HSE06 predicts that As4S4 (I-42m) has a calculated minimum direct band gap of 2.59 eV.